Compound  Symmetry  Functional  Result
Ce3PS2  Immm  r²SCAN  energy above the hull (EAH) 0.0 meV per atom; cohesive energy 5.73 eV/atom; density of states at the Fermi level 0.60 per eV per atom; bare linear specific-heat coefficient γ_b 8.58 mJ/(mol K²); ρ_calc 5.68 g cm⁻³
Ta3Nb4W4  C2/m  r²SCAN  energy above the hull (EAH) 36 meV per atom; cohesive energy 7.44 eV/atom; density of states at the Fermi level 0.90 per eV per atom; bare linear specific-heat coefficient γ_b 23.4 mJ/(mol K²); ρ_calc 14.57 g cm⁻³; ΔH_f (incl. SOC) -0.032 eV/atom
TiVW4  C2/m  r²SCAN  energy above the hull (EAH) 13 meV per atom; cohesive energy 6.94 eV/atom; density of states at the Fermi level 0.82 per eV per atom; bare linear specific-heat coefficient γ_b 11.58 mJ/(mol K²); ρ_calc 14.93 g cm⁻³; cohesive energy including spin-orbit coupling 6.68 eV/atom
NiPd12Au6  R-3  r²SCAN  energy above the hull (EAH) 20 meV per atom; cohesive energy 3.97 eV/atom; density of states at the Fermi level 0.73 per eV per atom; bare linear specific-heat coefficient γ_b 32.7 mJ/(mol K²); ρ_calc 14.11 g cm⁻³; ΔH_f (incl. SOC) -0.063 eV/atom
Sc5ZrRh4  P4/mmm  r²SCAN  energy above the hull (EAH) 27 meV per atom; cohesive energy 5.60 eV/atom; density of states at the Fermi level 0.51 per eV per atom; bare linear specific-heat coefficient γ_b 11.9 mJ/(mol K²); ρ_calc 6.72 g cm⁻³
SrZnSn2  P21/m  r²SCAN  energy above the hull (EAH) 14 meV per atom; cohesive energy 2.91 eV/atom; density of states at the Fermi level 0.23 per eV per atom; bare linear specific-heat coefficient γ_b 2.16 mJ/(mol K²); ρ_calc 5.93 g cm⁻³; ΔH_f (incl. SOC) -0.463 eV/atom
NdRu3B2  P6/mmm  r²SCAN  energy above the hull (EAH) 40 meV per atom; density of states at the Fermi level 0.60 per eV per atom; bare linear specific-heat coefficient γ_b 8.52 mJ/(mol K²); ρ_calc 9.68 g cm⁻³
AgAuSn2  P21/m  r²SCAN  energy above the hull (EAH) 90 meV per atom; cohesive energy 3.18 eV/atom; density of states at the Fermi level 0.38 per eV per atom; bare linear specific-heat coefficient γ_b 3.64 mJ/(mol K²); ρ_calc 10.11 g cm⁻³; ΔH_f (incl. SOC) 0.017 eV/atom
Y3AsSe2  Immm  r²SCAN  energy above the hull (EAH) 0.0 meV per atom; cohesive energy 5.38 eV/atom; density of states at the Fermi level 0.39 per eV per atom; bare linear specific-heat coefficient γ_b 5.58 mJ/(mol K²); ρ_calc 5.71 g cm⁻³
SrCa2SnN  P4/mmm  r2SCAN+rVV10  energy above the hull (EAH) 27 meV per atom; cohesive energy 3.84 eV/atom; density of states at the Fermi level 0.60 per eV per atom; bare linear specific-heat coefficient γ_b 7.10 mJ/(mol K²); ρ_calc 4.02 g cm⁻³; ΔH_f (incl. SOC) -0.918 eV/atom
ScIrPdAl  F-43m  r²SCAN  energy above the hull (EAH) 27 meV per atom; cohesive energy 5.71 eV/atom; density of states at the Fermi level 0.46 per eV per atom; bare linear specific-heat coefficient γ_b 4.36 mJ/(mol K²); ρ_calc 9.97 g cm⁻³; ΔH_f (incl. SOC) -0.988 eV/atom
BaAgSi2  Cmcm  r²SCAN  energy above the hull (EAH) 69 meV per atom; cohesive energy 3.88 eV/atom; density of states at the Fermi level 0.34 per eV per atom; bare linear specific-heat coefficient γ_b 3.24 mJ/(mol K²); ρ_calc 5.36 g cm⁻³
La6Ge2C  P21/c  r²SCAN  energy above the hull (EAH) 16 meV per atom; cohesive energy 4.90 eV/atom; density of states at the Fermi level 0.50 per eV per atom; bare linear specific-heat coefficient γ_b 10.71 mJ/(mol K²); ρ_calc 5.97 g cm⁻³
AmNi2GeP  I4mm  r²SCAN  energy above the hull (EAH) 0.0 meV per atom; cohesive energy 4.54 eV/atom; density of states at the Fermi level 0.71 per eV per atom; bare linear specific-heat coefficient γ_b 8.40 mJ/(mol K²); ρ_calc 9.95 g cm⁻³; ΔH_f (incl. SOC) -0.789 eV/atom
LaMg14Al  Amm2  r²SCAN  energy above the hull (EAH) 81 meV per atom; cohesive energy 1.96 eV/atom; density of states at the Fermi level 0.40 per eV per atom; bare linear specific-heat coefficient γ_b 15.0 mJ/(mol K²); ρ_calc 2.23 g cm⁻³
Y6Ni2Cu  Immm  r²SCAN  energy above the hull (EAH) 33 meV per atom; cohesive energy 4.41 eV/atom; density of states at the Fermi level 0.87 per eV per atom; bare linear specific-heat coefficient γ_b 18.36 mJ/(mol K²); ρ_calc 5.44 g cm⁻³
YMgPd2As2  P63/mmc  r²SCAN  energy above the hull (EAH) 61 meV per atom; cohesive energy 4.23 eV/atom; density of states at the Fermi level 0.23 per eV per atom; bare linear specific-heat coefficient γ_b 3.24 mJ/(mol K²); ρ_calc 7.22 g cm⁻³
Y3Cu2Zn9  Immm  r²SCAN  energy above the hull (EAH) 29 meV per atom; cohesive energy 2.74 eV/atom; density of states at the Fermi level 0.49 per eV per atom; bare linear specific-heat coefficient γ_b 16.0 mJ/(mol K²); ρ_calc 6.84 g cm⁻³
V4InSnC2  P-6m2  r²SCAN  energy above the hull (EAH) 31 meV per atom; cohesive energy 5.35 eV/atom; density of states at the Fermi level 0.67 per eV per atom; bare linear specific-heat coefficient γ_b 12.56 mJ/(mol K²); ρ_calc 7.18 g cm⁻³; ΔH_f (incl. SOC) -0.404 eV/atom
Mn3FeNi12  P4/mmm  r²SCAN  energy above the hull (EAH) 0.0 meV per atom; cohesive energy 4.58 eV/atom; density of states at the Fermi level 0.40 per eV per atom; bare linear specific-heat coefficient γ_b 15.0 mJ/(mol K²); ρ_calc 8.66 g cm⁻³
La10NiSb5  Pmc21  r2SCAN+rVV10  energy above the hull (EAH) 19 meV per atom; cohesive energy 4.85 eV/atom; density of states at the Fermi level 0.88 per eV per atom; bare linear specific-heat coefficient γ_b 33.3 mJ/(mol K²); ρ_calc 6.75 g cm⁻³; ΔH_f (incl. SOC) -1.029 eV/atom
Fe3Ni6Cu  P21/m  r²SCAN  energy above the hull (EAH) 63 meV per atom; cohesive energy 4.63 eV/atom; density of states at the Fermi level 0.59 per eV per atom; bare linear specific-heat coefficient γ_b 13.9 mJ/(mol K²); ρ_calc 8.73 g cm⁻³
Pd3CuAu4  C2/m  r²SCAN  energy above the hull (EAH) 18 meV per atom; cohesive energy 3.84 eV/atom; density of states at the Fermi level 0.31 per eV per atom; bare linear specific-heat coefficient γ_b 5.76 mJ/(mol K²); ρ_calc 15.37 g cm⁻³; ΔH_f (incl. SOC) -0.114 eV/atom
Ba3Mg4Ga4  Immm  r²SCAN  energy above the hull (EAH) 70 meV per atom; cohesive energy 2.52 eV/atom; density of states at the Fermi level 0.71 per eV per atom; bare linear specific-heat coefficient γ_b 18.4 mJ/(mol K²); ρ_calc 4.21 g cm⁻³